Simulation summary

We ran HSE on B on Si's site next to Ge on Si's site in diamond cubic Si in Fd-3m and found that its total magnetic moment in charge state -1 is 0 μ_B.
When a C-on-O substitution neighboring a Ge-on-Zr substitution in m-zirconia is calculated with HSE (remark: the host may rearrange around C_O–Ge_Zr(+6); C_O–Ge_Zr(+6) may not be converged), the total magnetic moment in charge state +6 is 0 μ_B.
When a La-on-Hf substitution neighboring a Sc-on-Hf substitution in HZO in No. 7 (atomically ordered alloy) is calculated with HSE (remark: the host may rearrange around La_Hf–Sc_Hf(0)), the total magnetic moment in charge state 0 is 0 μ_B.
We ran HSE on a Ga-on-Sn substitution neighboring a Ga-on-Sn substitution in rutile tin dioxide in No. 136 (remark: the host may rearrange around Ga_Sn–Ga_Sn(+1)) and found that its total magnetic moment in charge state +1 is 3 μ_B.
We ran HSE on a Cl-on-C substitution neighboring a missing Si atom in 4H-silicon carbide (remark: another spin is within 0.1 eV) and found that its total magnetic moment in charge state +2 is 1 μ_B and its total magnetic moment in charge state +1 is 2 μ_B.
When a Ga-on-Al substitution in α-alumina in No. 167 is calculated with HSE (remark: some electrons of Ga_Al(-2) may be the host's own), the total magnetic moment in charge state -2 is 0 μ_B.
When interstitial H neighboring interstitial H in diamond-cubic germanium in No. 227 is calculated with HSE, the total magnetic moment in charge state 0 is 0 μ_B.
When a C-on-N substitution neighboring a missing N atom in 2H-aluminum nitride is calculated with HSE, the total magnetic moment in charge state +3 is 1 μ_B, the total magnetic moment in charge state +2 is 0 μ_B, the total magnetic moment in charge state +1 is 1 μ_B, the total magnetic moment in charge state 0 is 0 μ_B, the total magnetic moment in charge state -1 is 1 μ_B and the total magnetic moment in charge state -2 is 0 μ_B.